According to r²SCAN + SOC, holes in NiAs-type MgSe in P63/mmc has a Seebeck coefficient at 900 K and a carrier concentration of 1e+18 cm⁻³ of 723 uV/K, a Seebeck coefficient at 900 K and a carrier concentration of 1e+19 cm⁻³ of 525 uV/K, a Seebeck coefficient at 900 K and a carrier concentration of 1e+20 cm⁻³ of 331 uV/K and a Seebeck coefficient at 900 K and a carrier concentration of 1e+21 cm⁻³ of 157 uV/K.